Computed values

1. AuGaCl₅ (gold gallium chloride) [C2/c, no. 15]: r²SCAN+rVV10 permittivity at 633 nm (ε1) 2.4, permittivity at 633 nm (ε2) 0.48
2. Y₄TiSi₂O₉F₆ [Cmcm, no. 63]: r²SCAN shifted to the HSE06 gap refractive index at long wavelengths 1.73, electronic permittivity 2.99, refractive index at 589 nm 1.75, birefringence at long wavelengths 0.019, birefringence at 589 nm 0.022, Abbe number 45
3. NaBi(SO₄)₂ [P2₁/m, no. 11]: DFT (r2SCAN) hole mass (along b) 1.4 m_e, hole mass (at 3° from a) 5.4 m_e, hole mass (at 3° from the normal to the ab plane) 24 m_e
4. BaBi₂O₄ (barium bismuth oxide) [C2/m, no. 12]: HSEsol calculated least direct gap 3.94 eV, density 7.00 g/cm³, energy above competing phases -30 meV/atom